Calculated properties

Compound	Space group	Theory	Result	experiment
CrCuF6	R-3	r2SCAN+U	crystallographic density D_x 4.31 g/cc; formation energy ΔE_cp relative to the most competing phases -28 meV per atom	-
Ca2LiN2Rh	Pmmm	r²SCAN	crystallographic density D_x 3.72 g/cc; cohesive energy 4.19 eV/atom; N(E_F) 0.16 per eV per atom	-
YbNi4Si	Cmmm	r²SCAN	crystallographic density D_x 9.17 g/cc; formation energy ΔE_cp relative to the most competing phases -44 meV per atom; cohesive energy 4.73 eV/atom; N(E_F) 1.30 per eV per atom	-
HoAgSe2	R-3m	r²SCAN	crystallographic density D_x 5.96 g/cc; formation energy ΔE_cp relative to the most competing phases 79 meV per atom	HoAgSe2 (tetragonal, AgYbS2 type, I41md): density = 7.42 g/cm³ (X-ray)